Simulation summary

[r²SCAN+U] Ca2CrSbO6 in P21/m: second-order elastic constant C46 = 0.1 GPa
[r²SCAN+rVV10 with HSE06 band edges] MoSe2 (0001) covered by hexagonal CuI (0001)A: barrier height for holes going from CuI to MoSe2 = 0.645 eV, barrier height for electrons going from MoSe2 to CuI = 1.84 eV
[r²SCAN+rVV10] C30H34Co2N4O8 in P-1: electron effective mass for density of states calculations = 13 m_0, effective density of states for electrons at T = 300 K = 1.1e+21 per cm³, energy difference from the first conduction band to the next with the same spin = 0.04 eV, opposite-spin CB edge relative to the overall CB minimum = 0.90 eV, hole DOS effective mass = 12 m_0, valence band effective density of states Nv at 300 K = 1e+21 per cm³
[r²SCAN] CoCu3Se4 in P-43m: G = 19.4 GPa, elastic modulus (E) = 49.5 GPa, negative ratio of transverse to axial strain = 0.28, crystal density = 5.72 g cm⁻³, bulk modulus (K) = 37.3 GPa, universal anisotropic index = 0.00
[r²SCAN+rVV10] Ra (111)/Ru (0001): ideal work of separation = 2.04 J m-2, d_min (film–substrate) = 2.92 Å, contact potential = -2.87 eV
[r²SCAN+rVV10] Au2BaGeSe4 in I222: EFG Vzz (Ba) = -6.14 ×10²¹ V/m², EFG asymmetry parameter η at the Ba site = 0.73, magnitude of CQ(Ba) = 35.0 MHz, highest pure quadrupole resonance frequency of barium = 19.0 MHz, EFG Vzz (Ge) = 0.55 ×10²¹ V/m²
[r²SCAN] O4SiSm2Te in Pbcm: square root of the a-axis mean-square displacement of O at 298 K = 0.077 Å, r.m.s. amplitude of vibration of oxygen parallel to the b axis at 298 K = 0.080 Å, r.m.s. amplitude of thermal vibration of O along the c-axis at T = 298 K = 0.080 Å, square root of the a-axis mean-square displacement of Te at 298 K = 0.073 Å, r.m.s. amplitude of vibration of tellurium parallel to the b axis at 298 K = 0.092 Å, r.m.s. amplitude of thermal vibration of Te along the c-axis at T = 298 K = 0.085 Å
[r²SCAN+U+rVV10] ScCrI6 in P-31m: basal-plane hole effective mass = 1.2 m_0, mh* along c = 1.5 m_0